Computed values

α-BiB3O6 (No. 5) by HSE06 with spin-orbit coupling => HSE06 Rashba fraction of the VBM spin texture 26 %